DFT results

* Mn2Ni [I4/mmm], double counting: fixed, bands: r2scan, kelvin: 600, wavelength: 5000: r2SCAN+DMFT at 600 K with a fixed double counting, paramagnetic, from the conductivity under 0.5 eV plasma energy of the conductivity under 0.5 eV by DMFT 4.22 eV
* ScTiO [No. 129]: r2SCAN+DMFT at 600 K with no U on the anions, paramagnetic, from the conductivity under 0.5 eV plasma energy of the conductivity under 0.5 eV by DMFT 4.20 eV